Calculated properties

A Sb dopant on a Sn site in monoclinic KPS₄Sn in P2₁/c, no. 14 (under the most favorable growth conditions for the defect) was studied in r2SCAN with HSE06 band edges, where its defect formation energy E^f for a mid-gap Fermi level equals 0.52 eV.
Within r2SCAN with HSE06 band edges, a vacant Cd site in orthorhombic CdMg₂S₃ in Fdd2, no. 43 (under the most favorable growth conditions for the defect) (remark: further charges may be stable) is found to have a defect formation energy E^f for a mid-gap Fermi level of 2.18 eV.
A P dopant on an As site in monoclinic As₁₄Ba₃ in P2₁/c, no. 14 (lattice site 4e (0.34, 0.72, 0.72), growth environment where the defect forms most readily) was studied in r2SCAN+rVV10 with HSE06 band edges (remark: further charges may be stable), where its defect formation energy E^f for a mid-gap Fermi level equals 0.05 eV.
A N dopant on an As site in hexagonal AsSr in P6̄2m, no. 189 (lattice site 2e (0, 0, 0.3), growth environment where the defect forms most readily) was studied in r2SCAN+rVV10 with HSE06 band edges (remark: further charges may be stable), where its defect formation energy E^f for a mid-gap Fermi level equals 2.41 eV.
Within r2SCAN with HSE06 band edges, a K dopant on a Ba site in monoclinic BaO₈P₂Sn in C2/m, no. 12 (under the most favorable growth conditions for the defect) (remark: further charges may be stable) is found to have a defect formation energy E^f for a mid-gap Fermi level of -0.12 eV.
Al vacancy in Al2GeSe in I-42d (in the growth that favours it most) was studied in r2SCAN with HSE06 band edges, where its defect formation energy E^f for a mid-gap Fermi level equals 2.06 eV.
Ba on the Ca site in orthorhombic BaCaP₂Zn in Cmc2₁, no. 36 (under the most favorable growth conditions for the defect) was studied in r2SCAN+rVV10 with HSE06 band edges, where its defect formation energy E^f for a mid-gap Fermi level equals 0.91 eV.
Within r2SCAN with HSE06 band edges, an As dopant on a P site in monoclinic Ca₅P₈ in C2/m, no. 12 (4i site at (0.28, 0, 0.74), under the growth conditions most favorable for the defect) is found to have a defect formation energy E^f for a mid-gap Fermi level of -0.02 eV.
A La dopant on a Hg site in wurtzite-stannite Cu₂GeHgS₄ in Pmn2₁, no. 31 (under the most favorable growth conditions for the defect) was studied in r2SCAN with HSE06 band edges, where its defect formation energy E^f for a mid-gap Fermi level equals 1.37 eV.
S on N's site in La(CN2)Cl in P21/m (site 2e at 0.12 0.25 0.88, in equilibrium with the phases into which the crystal would decompose) was studied in r2SCAN with HSE06 band edges, where its defect formation energy E^f for a mid-gap Fermi level equals 3.26 eV.
Within r2SCAN with HSE06 band edges, C on O's site in Na2PdO2 in Immm (in the growth that favours it most) is found to have a defect formation energy E^f for a mid-gap Fermi level of 6.30 eV.
Zr on Sc's site in Ba3Sc4O9 in R-3m (site 6c at 0 0 0.16, in the growth that favours it most) was studied in r2SCAN with HSE06 band edges, where its defect formation energy E^f for a mid-gap Fermi level equals -1.16 eV.
Within r2SCAN+rVV10 with HSE06 band edges, a N dopant on a Se site in antimonselite (diantimony triselenide) (4c site (0.37, 0.25, 0.55), most favorable growth conditions for this defect) is found to have a defect formation energy E^f for a mid-gap Fermi level of 2.39 eV.
An Au self-interstitial in tetragonal Au₂BaO₄ in I4₁/a, no. 88 (in equilibrium with the host's decomposition products) was studied in r2SCAN with HSE06 band edges, where its defect formation energy E^f for a mid-gap Fermi level equals 3.74 eV.
A Pb dopant on a Bi site in orthorhombic Bi₂O₉W₂ in Pbcn, no. 60 (under the most favorable growth conditions for the defect) was studied in r2SCAN with HSE06 band edges, where its defect formation energy E^f for a mid-gap Fermi level equals 0.83 eV.
Within r2SCAN+rVV10 with HSE06 band edges, V on In's site in AgIn2SbTe2 in Cmc21 (in the growth that favours it most) (remark: further charges may be stable) is found to have a defect formation energy E^f for a mid-gap Fermi level of 0.97 eV.
Zr on the Hf site in triclinic ordered Hf₀.₇₅Zr₀.₂₅O₂ in P1, no. 1 (1a site, fractional coordinates 0, 0, 0, growth limit where the defect forms most readily) was studied in r2SCAN with HSE06 band edges (remark: further charges may be stable), where its defect formation energy E^f for a mid-gap Fermi level equals 0.17 eV.
Within r2SCAN+rVV10 with HSE06 band edges, a Mg dopant on a Ga site in tetragonal AgGaSe₄Si in I4̄, no. 82 (under the most favorable growth conditions for the defect) is found to have a defect formation energy E^f for a mid-gap Fermi level of -0.01 eV.
Within r2SCAN with HSE06 band edges, a Sn dopant on a Bi site in kyawthuite (bismuth antimonate) (under the most favorable growth conditions for the defect) is found to have a defect formation energy E^f for a mid-gap Fermi level of 1.81 eV.
A Lu self-interstitial in orthorhombic B₅Lu₃O₁₂ in Pmna, no. 53 (under the most favorable growth conditions for the defect) was studied in r2SCAN with HSE06 band edges, where its defect formation energy E^f for a mid-gap Fermi level equals 4.68 eV.
Within r2SCAN+rVV10 with HSE06 band edges, a La dopant on a Sr site in trigonal Ca₂Se₃Sr in P3̄m1, no. 164 (under the most favorable growth conditions for the defect) is found to have a defect formation energy E^f for a mid-gap Fermi level of -0.75 eV.
A vacant O site in cubic O₈Sr₆Zr in Fm3̄m, no. 225 (lattice site 24e (0.21, 0, 0), growth environment where the defect forms most readily) was studied in r2SCAN with HSE06 band edges (remark: further charges may be stable), where its defect formation energy E^f for a mid-gap Fermi level equals -0.76 eV.
Within r2SCAN+rVV10 with HSE06 band edges, F on Te's site in MgCd3Te4 in Amm2 (site 2b at 0.5 0 0.12, in the growth that favours it most) is found to have a defect formation energy E^f for a mid-gap Fermi level of 1.59 eV.
Within r2SCAN+rVV10 with HSE06 band edges, a Nb dopant on a Mo site in hexagonal MoS₄Se₂W₂ in P6̄m2, no. 187 (under the most favorable growth conditions for the defect) is found to have a defect formation energy E^f for a mid-gap Fermi level of 0.22 eV.